Calculations on Ag2Au3Ga (C2/c) with DFT (r2SCAN) yield a bulk modulus of 120 GPa.
With r2SCAN+rVV10 shifted to the HSE06 gap, we obtain for SrCaAsBr (R3m) a refractive index at 589 nm (across c) of 2.78 and a refractive index at 589 nm (along c) of 2.59.
Calculations on O7SnTi2Zn2 (Cmcm) with DFT (r2SCAN) yield an elastic constant (C44) of 28.6 GPa, an elastic constant (C55) of 48.5 GPa and an elastic constant (C66) of 37.8 GPa.
With DFT-PBEsol, we obtain for CuZn2 (P4/nmm) (-2.4% biaxial strain in the (001) plane) a density of states within about 0.2 eV of the Fermi level of 0.217 states/eV per atom.
Calculations on ilmenite-type MgO3Sn with r2SCAN + spin-orbit coupling yield a valence spin splitting of 0.00 meV, a valence spin splitting coefficient α of 0.00 eV Å, a conduction spin splitting of 0.00 meV and a conduction spin splitting coefficient α of 0.00 eV Å.
Calculations on a neutral Sb vacancy in Zr2Sb (I4/mmm) (30-atom cell) with hybrid DFT (HSE06) yield a density of states within about 0.4 eV of the Fermi level of 0.600 states/eV per atom.
Calculations on BeWO4 (I41/amd) with r2SCAN+U yield a magnetic moment of 0.00 μB per atom.
Calculations on hole transport in CdMgS2 (P-4m2) with HSE06 + spin-orbit coupling yield a Seebeck coefficient at 600 K (doping 1e+18 per cm³) of 717 μV/K, a Seebeck coefficient at 600 K (doping 1e+19 per cm³) of 519 μV/K, a Seebeck coefficient at 600 K (doping 1e+20 per cm³) of 326 μV/K and a Seebeck coefficient at 600 K (doping 1e+21 per cm³) of 159 μV/K.
With DFT (r2SCAN), we obtain for Ga2InZn (P21/m) a colour CIELAB (L*) of 94, a colour CIELAB (a*) of -1, a colour CIELAB (b*) of -1 and a colour CIELAB (C*) of 1.
Calculations on AuSbSe (Cm) with r2SCAN+rVV10 yield a states at Fermi level with spin-orbit coupling of 0.22 per eV per atom.
With r2SCAN+rVV10, we obtain for NaRhBi (I4/mmm) a shear modulus of 18 GPa and a Young's modulus of 48 GPa.
Calculations on a neutral platinum vacancy defect (v_Pt) (site 1 of 4) in CoNi3Pt4Si8 (Pm) (32-atom cell) with DFT (r2SCAN) yield a mean outward shift of the defect site's first shell of neighbours of -0.110 Å and a largest shift of a host atom of 0.283 Å.